Calculated properties

luzonite-type GaIn3As4 (#215), interstitial Ni | r²SCAN+rVV10, against HSE06's band edges | defect's donor level, below the conduction-band bottom: 0.10 eV | defect's deepest level, from the nearer band edge: 0.10 eV
wolframite-type TaGaO4, interstitial Sc | r²SCAN, against HSE06's band edges | defect's donor level, below the conduction-band bottom: 0.38 eV | defect's acceptor level, above the valence-band top: 4.76 eV | defect's deepest level, from the nearer band edge: 1.07 eV